| Formula | Space group | Theory | Volume of the unit cell (Z = 1) [Å³] |
|---|---|---|---|
| Ag1 Br3 Rb1 | Pm-3m, no. 221 | r²SCAN+rVV10 | 151.4 |